DFT results

Crystal & Symmetry & Theory & Formation energy [eV atom⁻¹] \\
\hline
ScNbGe & P4/nmm, no. 129 & AM05 & -0.7 \\
CaZn$_2$Al$_2$ & P4/nmm, no. 129 & PET-OMat-S (machine-learned potential) & -0.3 \\
Mn$_3$Co$_4$Pb & P4/mmm, no. 123 & r2SCAN & 0.1 \\
Y$_2$B$_3$C$_2$ & Cmmm, no. 65 & optB86b-vdW & -0.6 \\